First-principles data

- RbTl₂SmBr₆ (space group R3, No. 146): r²SCAN+rVV10 electron DOS effective mass 5.4 m_e, 300 K effective density of conduction-band states NC 3.1e+20 cm^-3, energy difference between the first and second conduction bands 0.08 eV, hole effective mass mh* 2.7 m_e, hole density-of-states effective mass 2.4 m_e, effective density of states in the valence band at room temperature 9.3e+19 cm^-3
- Au₂CuSn (space group R3m, No. 160): DFT-r2SCAN minimum Au–Cu interatomic distance 2.62 angstrom, minimum Cu–Sn interatomic distance 2.62 angstrom
- KSc₂F₇ (space group Cmmm, No. 65): DFT-r2SCAN Fröhlich α (electrons) 9.52, ⟨ħω_LO⟩ 54 meV
- LiPbCrO₄ (space group Imma, No. 74): r²SCAN+U shifted to the HSE06 gap real part of the refractive index for E ∥ a at 589 nm 2.24, b-axis refractive index at 589 nm 2.26, refractive index n in the crystallographic c direction at λ = 589 nm 2.37
- CaHfNi₄Si₄ (space group P4/mmm, No. 123): DFT-r2SCAN unscreened free-carrier plasma energy ħω_p 4.67 eV, smallest eigenvalue of the unscreened plasma frequency tensor 4.55 eV, lowest-energy plasmon 17.82 eV, Q_LSP (−ε′/ε″) at 633 nm 0.23, absorptance averaged over the solar spectrum in the opaque limit 42 %, visible light transmission (VLT) through a 10 nm film 38 %
- MgPd8Cu2 (space group C2/m): DFT-r2SCAN magnitude of the Cu quadrupole coupling constant 3.44 MHz, highest Cu NQR frequency 1.86 MHz
- TlBeF₃ (space group Pnma, No. 62): DFT-r2SCAN mean Bader atomic volume of thallium 29.2 Å³, mean Bader atomic volume of beryllium 1.3 Å³, mean Bader atomic volume of fluorine 15.5 Å³
- BiSc2IrO8 (space group Cmmm), at 600 K: DFT-r2SCAN upper cut-off frequency enclosing 50% of the integrated spectral thermal conductivity κ(ω) for 100 nm grains 94 1/cm, upper cut-off frequency enclosing 90% of the integrated spectral thermal conductivity κ(ω) for 100 nm grains 257 1/cm
- MgZrN2 (space group I41/amd): DFT-r2SCAN (remark: without LO-TO splitting) highest optical phonon frequency at Γ 557 1/cm
- VPd₆Pt₂ (space group Fmmm, No. 69): DFT-r2SCAN enthalpy of formation -0.2 eV atom⁻¹
- Pd₂PtAg (space group R3m, No. 160): DFT-r2SCAN average volume per atom 16 Å³/atom
- FeCo2B (space group Cmcm): DFT-r2SCAN maximum magnetic moment on an individual atom 2.85 μB, magnetic polarization J 1.73 T, magnitude of the spin polarisation P at the Fermi energy 56 %, ferromagnetic stabilization energy relative to the lowest competing magnetic order 76 meV per magnetic atom
- PbMnNpO₅ (space group P1̄, No. 2): r²SCAN+U local magnetic moment on Mn 3.98 μB
- Ba₄ZnTiTa₂O₁₂ (space group P4/mmm, No. 123): DFT-r2SCAN average volume per atom 13 Å³/atom
- Ni₂Pd₁₁Sn₃ (space group P4/mmm, No. 123): DFT-r2SCAN enthalpy of formation -0.3 eV atom⁻¹
- Hg4ZnS4Te (space group Imm2): r²SCAN+SOC (remark: doubtful: it includes the strain energy of another functional's geometry) enthalpy of formation -0.4 eV atom⁻¹
- Sr2CuAl2 (space group Immm): DFT-r2SCAN shear modulus G 23.3 GPa, Young's modulus E 57.6 GPa, transverse contraction ratio 0.24, crystal density 3.71 g/cc, bulk modulus under hydrostatic loading 35.5 GPa, universal elastic anisotropy (AU) 1.1
- P6₃/mmc Zr(0001) deposited on F4̄3m ZnS(110): r²SCAN+rVV10 (remark: this method failed a lab check: work of separation) separation work 2.33 J/m2
- C₈H₈N₂Se (space group P2₁/c, No. 14): r²SCAN+rVV10 shifted to the HSE06 gap optical absorption edge at 1 μm⁻¹ (direct transitions only) 3.91 eV, calculated absorption onset relative to the band gap 0.03 eV, optical absorption edge at 10 μm⁻¹ (direct transitions only) 3.97 eV, absorption coefficient at 589 nm from direct transitions 0.00 per μm, theoretical maximum power conversion efficiency of a 0.5 μm thick solar cell from direct absorption 0.1 %
- Zn₂MnTeO₆ (space group C2/c, No. 15), at 300 K: r²SCAN+U force from third-order IFCs as % of that from second-order IFCs at classical thermal displacements 16, four-phonon percentage of the total scattering rate of heat-carrying phonons 6, percentage of lattice thermal conductivity from wave-like tunnelling 4
- monazite-type SrSeO₄: DFT-r2SCAN enthalpy of formation -1.9 eV atom⁻¹; vs expt.: formation enthalpy = -1143 kJ/mol (298 K)
- BaCaO₂ (space group Pnma, No. 62), Mn_Ca center: DFT-HSE06 transition level ε(+3/+2) measured from the VBM 0.21 eV, transition level ε(+3/+2) measured down from the CBM 4.06 eV, transition level ε(+2/+1) measured from the VBM 0.84 eV, transition level ε(+2/+1) measured down from the CBM 3.43 eV, transition level ε(+1/0) measured from the VBM 1.93 eV, transition level ε(+1/0) measured down from the CBM 2.33 eV
- Li₂Mn(CO₃)₂(O₂) (space group P1̄, No. 2): r²SCAN+U net magnetic moment μ 0.0 μB per atom
- ScMnRu₂C (space group P4/mmm, No. 123): r²SCAN+SOC magnetocrystalline anisotropy energy per unit volume -1.77 MJ/m³, MAE -0.73 meV per magnetic atom